We ran r²SCAN on Ir₄BiS₈ (C2/m) and found that its perceptual lightness L* is 73, its CIE a* is -1, its CIE 1976 b* coordinate is 0.00 and its CIELAB chroma C* is 1.
We ran r2SCAN+rVV10 on Ba<sub>6</sub>Ge<sub>2</sub>ON (Fm-3m, no. 225) and found that its magnetic moment is 0.00 μ_B/atom.
We ran AM05 on RbCd4P2As (R-3m) (remark: doubtful: it includes the strain energy of another functional's geometry) and found that its ΔH<sub>f</sub> is -0.18 eV atom⁻¹.
We ran r²SCAN on the neutral B vacancy (site 2 of 2) in VCrB<sub>2</sub> (Amm2, no. 38) (28-atom supercell) and found that its mean outward NN displacement Δr around the defect is -0.012 Å and its largest atomic shift in the host crystal is 0.042 Å.
When YSc<sub>2</sub>In<sub>2</sub>N<sub>5</sub> (Cm, no. 8) (+1.5% (001) biaxial strain) is calculated with r²SCAN, the static dielectric constant ε<sub>0</sub> is 56.0.
We ran r2SCAN+rVV10 on Pd<sub>2</sub>VTe<sub>6</sub> (Pnnm, no. 58) and found that its electron occupation of the 5p subshell per tellurium atom is 4.2 and its DOS-weighted average of E − E<sub>F</sub> over occupied Te 5p states is -3.22 eV.
We ran r²SCAN on RhIn<sub>6</sub> (P4/mmm, no. 123) and found that its ΔH<sub>f</sub> is -0.14 eV atom⁻¹.
When HfMnAs<sub>2</sub> (P-3m1, no. 164) is calculated with r2SCAN+SOC, the orbital moment μ<sub>L</sub> of Hf for spins parallel to the a axis is -0.001 μ_B.
When Zr<sub>4</sub>N<sub>3</sub>O (Cmmm, no. 65) is calculated with LDA, the ΔH<sub>f</sub> is -2.38 eV atom⁻¹.
We ran PBEsol+DMFT on CuO (P4<sub>2</sub>/mmc, no. 131) (uniaxial ε_[001] = +2.4%, ε<sub>⊥</sub> = 0) and found that its max. long-lived d moment (PM state) is 0.838 μ_B and its maximum instantaneous local moment of a d shell is 0.939 μ_B.
We ran r2SCAN+U on ScVF<sub>7</sub> (Cmcm, no. 63) and found that its E_above_hull is 0.0 meV atom⁻¹ and its ρ is 3.32 g/cm^3.
We ran r²SCAN on Rh6Zn5Al (Cmmm) (remark: metallic, and in good metals electrons carry most of the heat) and found that its B/G ratio is 2.18, its longitudinal sound velocity is 5.63 km/s, its shear sound velocity is 3.01 km/s, its mean sound velocity v<sub>m</sub> is 3.36 km/s, its Debye temperature T<sub>D</sub> is 422 K and its amorphous limit of the lattice thermal conductivity is 1.2 W/m-K.
We ran r²SCAN on Na<sub>2</sub>ThNpN<sub>4</sub> (P2/m, no. 10) and found that its ΔH<sub>f</sub> is -1.14 eV atom⁻¹.
When antisite O on the F sublattice in Mg<sub>2</sub>(SeO<sub>3</sub>)F<sub>2</sub> (Pnma, no. 62) (in the growth limit that most favours this defect) is calculated with r2SCAN with HSE06 band edges, the formation energy (charge 0, Fermi level at VBM) is 1.69 eV and the formation energy (charge -1, Fermi level at VBM) is 4.28 eV.
We ran r²SCAN on CrBe<sub>12</sub> (I4/mmm, no. 139) and found that its average QTAIM atomic volume of Cr is 12.1 Å3 and its average QTAIM atomic volume of Be is 3.9 Å3.
When WCl4 (C2/m) is calculated with vdW-DF3-opt2, the ΔH<sub>f</sub> is -1.06 eV atom⁻¹. As measured, WCl4 (C2/m) has a formation enthalpy of -443 kJ/mol (298 K).
When ZrRhAg<sub>2</sub> (I4/mmm, no. 139) is calculated with r²SCAN, the imaginary part of the dielectric constant due to interband transitions at 0.5 eV is 4.2, the imaginary part of the dielectric constant due to interband transitions at 0.75 eV is 9.9, the imaginary part of the dielectric constant due to interband transitions at 1 eV is 11, the imaginary part of the dielectric constant due to interband transitions at 1.25 eV is 15, the imaginary part of the dielectric constant due to interband transitions at 1.5 eV is 17 and the imaginary part of the dielectric constant due to interband transitions at 2 eV is 22.
We ran r²SCAN on Ag3SbCl2F6 (C2/m) and found that its EFG V<sub>zz</sub> (Sb) is 2.08 ×10²¹ V/m², its antimony electric field gradient (EFG) asymmetry parameter is 0.24, its Sb quadrupolar coupling constant C<sub>Q</sub> (absolute value) is 27.3 MHz, its highest zero-field quadrupole resonance frequency of the Sb nuclei is 8.11 MHz, its EFG V<sub>zz</sub> (Cl) is 7.71 ×10²¹ V/m² and its chlorine electric field gradient (EFG) asymmetry parameter is 0.99.
When SrRuRhAs<sub>2</sub> (I-4m2, no. 119) is calculated with r²SCAN, the shortest Rh–As distance is 2.43 Å, the shortest Ru–As distance is 2.43 Å and the shortest Sr–As distance is 3.35 Å.
We ran SCAN on NaH<sub>3</sub>Se<sub>2</sub>O<sub>6</sub> (P2<sub>1</sub>/c, no. 14) and found that its theoretical band-gap energy is 4.65 eV. Measurements on it find an optical gap of 4.95 eV (α, single crystal, 293 K, optical absorption edge).
We ran perturbation theory (r2SCAN) on ordered SnAs<sub>1.5</sub>P<sub>0.5</sub> (Cm, no. 8) (temperature: 900, bands: hse06, carriers: holes, doping: 19) and found that its high-frequency dielectric constant ε<sub>∞</sub> used in the AMSET calculation is 14.7.
We ran r²SCAN on ZrSnO<sub>4</sub> (C2/c, no. 15) and found that its elastic modulus c<sub>46</sub> is -3.3 GPa.
We ran LAK on Ag<sub>2</sub>AsPSe<sub>2</sub> (P2<sub>1</sub>/m, no. 11) (periodic 1/1 multilayer) (remark: doubtful: the average over energy may be far from the value at the Fermi level itself, and can even change the other way) and found that its density of states N(E) averaged over approximately E<sub>F</sub> ± 0.4 eV is 0.144 states/eV per atom.
We ran r²SCAN on Nb<sub>2</sub>Pd (P4/nmm, no. 129) and found that its reflectance (λ = 450 nm) is 56 %, its reflectance (λ = 550 nm) is 62 %, its reflectance (λ = 633 nm) is 61 % and its reflectance (λ = 650 nm) is 61 %.